| Crystal | Symmetry | Case | Functional | Surface energy per unit area [J/m²] |
|---|---|---|---|---|
| AgCd2InSe4 | I-42m | (102) surface | r2SCAN+rVV10 | 0.5 |